According to r2SCAN+rVV10, tetragonal CuGaTe2(103)/tetragonal CuInSe2(103), lattice match 2 (remark: not checked against measurements) has a valence-band edge of the film above that of the substrate of 0.32 eV and a conduction-band edge of the film above that of the substrate of 0.92 eV.
According to r2SCAN+rVV10 with HSE06 band edges, cubic GaAs(110)/cubic Rb2SnCl6(110) has a valence-band edge of the film above that of the substrate of 3.02 eV and a conduction-band edge of the film above that of the substrate of 0.55 eV.
According to r2SCAN+rVV10 with HSE06 band edges, cubic MgAl2O4(100)/chalcopyrite MgGeAs2(100) has a valence-band edge of the film above that of the substrate of -3.79 eV and a conduction-band edge of the film above that of the substrate of 1.97 eV.
According to r2SCAN+rVV10 with HSE06 band edges, cubic ZnSe(110)/rhombohedral CsICl2(01-12) has a valence-band edge of the film above that of the substrate of 1.42 eV and a conduction-band edge of the film above that of the substrate of 0.560 eV.
At the r2SCAN+rVV10 with HSE06 band edges level, fluorite CaF2(110)/cubic LiBr(110), lattice match 2 shows a valence-band edge of the film above that of the substrate of -4.67 eV and a conduction-band edge of the film above that of the substrate of -1.31 eV.
At the r2SCAN+rVV10 with HSE06 band edges level, I4/mmm Na4OI2(001) on Amm2 La4O4Se3(110) shows a valence-band edge of the film above that of the substrate of -0.94 eV and a conduction-band edge of the film above that of the substrate of 0.55 eV.
At the r2SCAN+rVV10 with HSE06 band edges level, cubic Si(100)/rhombohedral NaInS2(10-14) shows a valence-band edge of the film above that of the substrate of 2.03 eV and a conduction-band edge of the film above that of the substrate of 0.346 eV.
According to DFT-HSE06, tetragonal AgGaS2(101)/chalcopyrite MgGeP2(101), lattice match 2 (remark: this method missed its lab check) has a valence-band edge of the film above that of the substrate of -0.47 eV and a conduction-band edge of the film above that of the substrate of -0.27 eV.